DFT results

formula & space group & method & result \\
\hline
PtAlRhO6 & P-31c & r2SCAN meta-GGA & electric field gradient V$_{zz}$ at O 10.3 ×10²¹ V/m²; oxygen electric field gradient (EFG) asymmetry parameter 0.71; modulus of the oxygen nuclear quadrupole coupling e²Qq/h 6.38 MHz; highest-frequency O NQR line 1.77 MHz \\
MnSc6O12 & R-3 & r2SCAN+U & electric field gradient V$_{zz}$ at Mn 2.45 ×10²¹ V/m²; manganese electric field gradient (EFG) asymmetry parameter 0.42; modulus of the manganese nuclear quadrupole coupling e²Qq/h 19.5 MHz; highest-frequency Mn NQR line 5.68 MHz; electric field gradient V$_{zz}$ at Sc -1.71 ×10²¹ V/m²; scandium electric field gradient (EFG) asymmetry parameter 0.38 \\
SrInAl & Pnma & r2SCAN meta-GGA & electric field gradient V$_{zz}$ at Sr 2.22 ×10²¹ V/m²; strontium electric field gradient (EFG) asymmetry parameter 0.14; modulus of the strontium nuclear quadrupole coupling e²Qq/h 16.4 MHz; highest-frequency Sr NQR line 2.73 MHz; electric field gradient V$_{zz}$ at In -2.23 ×10²¹ V/m²; indium electric field gradient (EFG) asymmetry parameter 0.90 \\
La(SeO$_{4}$)Cl & C2/m & r2SCAN meta-GGA & electric field gradient V$_{zz}$ at Cl 3.15 ×10²¹ V/m²; chlorine electric field gradient (EFG) asymmetry parameter 0.47; modulus of the chlorine nuclear quadrupole coupling e²Qq/h 6.22 MHz; highest-frequency Cl NQR line 3.22 MHz \\
SrLa$_{3}$Fe$_{4}$O$_{12}$ & Pm & r2SCAN+U & electric field gradient V$_{zz}$ at Sr -3.55 ×10²¹ V/m²; strontium electric field gradient (EFG) asymmetry parameter 0.10; modulus of the strontium nuclear quadrupole coupling e²Qq/h 26.2 MHz; highest-frequency Sr NQR line 4.36 MHz \\
C$_{6}$H$_{12}$CoN$_{8}$O$_{8}$ & P$\bar{1}$ & r2SCAN+rVV10 & electric field gradient V$_{zz}$ at Co -14.8 ×10²¹ V/m²; cobalt electric field gradient (EFG) asymmetry parameter 0.35; modulus of the cobalt nuclear quadrupole coupling e²Qq/h 150 MHz; highest-frequency Co NQR line 31.8 MHz \\
BaSrAuGa & Amm2 & r2SCAN meta-GGA & electric field gradient V$_{zz}$ at Ba 8.19 ×10²¹ V/m²; barium electric field gradient (EFG) asymmetry parameter 0.99; modulus of the barium nuclear quadrupole coupling e²Qq/h 46.7 MHz; highest-frequency Ba NQR line 26.9 MHz; electric field gradient V$_{zz}$ at Sr -3.57 ×10²¹ V/m²; strontium electric field gradient (EFG) asymmetry parameter 0.44 \\
KPbAs & P6$_{3}$mc & r2SCAN+rVV10 & electric field gradient V$_{zz}$ at As -7.60 ×10²¹ V/m²; arsenic electric field gradient (EFG) asymmetry parameter 0.00; modulus of the arsenic nuclear quadrupole coupling e²Qq/h 57.1 MHz; highest-frequency As NQR line 28.6 MHz \\
YAg(SO4)2 & P21/m & r2SCAN meta-GGA & electric field gradient V$_{zz}$ at Ag -8.98 ×10²¹ V/m²; silver electric field gradient (EFG) asymmetry parameter 0.85; electric field gradient V$_{zz}$ at Y 5.73 ×10²¹ V/m²; yttrium electric field gradient (EFG) asymmetry parameter 0.58 \\
AgNi(SO4)2 & C2/m & r2SCAN+U & electric field gradient V$_{zz}$ at S -0.36 ×10²¹ V/m²; sulfur electric field gradient (EFG) asymmetry parameter 0.57; modulus of the sulfur nuclear quadrupole coupling e²Qq/h 0.604 MHz; highest-frequency S NQR line 0.318 MHz \\
La$_{2}$Ru$_{2}$Ga$_{3}$ & P$\bar{1}$ & r2SCAN meta-GGA & electric field gradient V$_{zz}$ at La -8.38 ×10²¹ V/m²; lanthanum electric field gradient (EFG) asymmetry parameter 0.80; modulus of the lanthanum nuclear quadrupole coupling e²Qq/h 41.7 MHz; highest-frequency La NQR line 8.33 MHz; electric field gradient V$_{zz}$ at Ru 13.8 ×10²¹ V/m²; ruthenium electric field gradient (EFG) asymmetry parameter 0.59 \\
Na2LiCrH6 & Fm-3m & r2SCAN meta-GGA & electric field gradient V$_{zz}$ at H 0.86 ×10²¹ V/m²; hydrogen electric field gradient (EFG) asymmetry parameter 0.00; modulus of the hydrogen nuclear quadrupole coupling e²Qq/h 0.059 MHz; highest-frequency H NQR line 0.044 MHz \\
Ta2NbMn9 & P1 & r2SCAN meta-GGA & electric field gradient V$_{zz}$ at Nb -3.98 ×10²¹ V/m²; niobium electric field gradient (EFG) asymmetry parameter 0.45; modulus of the niobium nuclear quadrupole coupling e²Qq/h 30.8 MHz; highest-frequency Nb NQR line 5.05 MHz \\
CaCo2Ge2 & P4/nmm & r2SCAN meta-GGA & electric field gradient V$_{zz}$ at Ca 0.72 ×10²¹ V/m²; calcium electric field gradient (EFG) asymmetry parameter 0.23; modulus of the calcium nuclear quadrupole coupling e²Qq/h 0.713 MHz; highest-frequency Ca NQR line 0.152 MHz \\
CuCdVO$_{4}$ & Cmcm & r2SCAN meta-GGA & electric field gradient V$_{zz}$ at V -1.16 ×10²¹ V/m²; vanadium electric field gradient (EFG) asymmetry parameter 0.06; modulus of the vanadium nuclear quadrupole coupling e²Qq/h 1.46 MHz; highest-frequency V NQR line 0.313 MHz \\
Ba$_{2}$CrTaS$_{6}$ & Fm$\bar{3}$m & r2SCAN meta-GGA & electric field gradient V$_{zz}$ at Ba 0.007 ×10²¹ V/m²; barium electric field gradient (EFG) asymmetry parameter 0.00; modulus of the barium nuclear quadrupole coupling e²Qq/h 0.039 MHz; highest-frequency Ba NQR line 0.020 MHz; electric field gradient V$_{zz}$ at Cr 0.165 ×10²¹ V/m²; chromium electric field gradient (EFG) asymmetry parameter 0.00 \\